Simulation summary

Li2PaPd5 (I4/mmm, #139) by r2SCAN => states at Fermi level with spin-orbit coupling 0.49 per eV per atom